Calculated properties

At the r2SCAN+rVV10 level, the Mössbauer hyperfine parameters of 121Sb in Ba2Sc2Sb2As (I4/mmm) shows a Sb isomer shift δ (vs. InSb) of 1.12 mm/s, an eQV_zz(Sb) of 1.03 mm/s, an electric field gradient V_zz at Sb of -2.36 ×10²¹ V/m² and an EFG asymmetry parameter η at the Sb site of 0.00.